First-principles data

- Y$_{2}$IrPt$_{3}$Si$_{4}$ (P$\bar{4}$m2): r²SCAN bare conduction-electron plasma energy E$_{p}$ 4.55 eV, smallest principal value of unscreened ħω_p 3.95 eV, lowest volume plasmon energy E$_{p}$ 18.58 eV, absorptance averaged over the solar spectrum in the opaque limit 48 %, T$_{lum}$ (film thickness 10 nm) 34 %, hyperbolic spectral bandwidth Δ(ħω) 0.00 eV
- Sr$_{3}$In$_{2}$Al$_{2}$ (Immm): r²SCAN bare conduction-electron plasma energy E$_{p}$ 2.79 eV, smallest principal value of unscreened ħω_p 1.59 eV, lowest volume plasmon energy E$_{p}$ 10.75 eV, −Re(ε)/Im(ε) at a wavelength of 633 nm 0.24, absorptance averaged over the solar spectrum in the opaque limit 49 %, T$_{lum}$ (film thickness 10 nm) 34 %
- UPuFeRu (F$\bar{4}$3m): r²SCAN bare conduction-electron plasma energy E$_{p}$ 3.17 eV, lowest volume plasmon energy E$_{p}$ 14.57 eV, absorptance averaged over the solar spectrum in the opaque limit 34 %, T$_{lum}$ (film thickness 10 nm) 8 %, interband ε$_{2}$ averaged over 800–2500 nm 53
- Cu$_{3}$Au$_{5}$ (Cmmm): r²SCAN bare conduction-electron plasma energy E$_{p}$ 7.40 eV, smallest principal value of unscreened ħω_p 7.29 eV, −Re(ε)/Im(ε) at a wavelength of 633 nm 1.2, absorptance averaged over the solar spectrum in the opaque limit 23 %, T$_{lum}$ (film thickness 10 nm) 43 %, hyperbolic spectral bandwidth Δ(ħω) 0.00 eV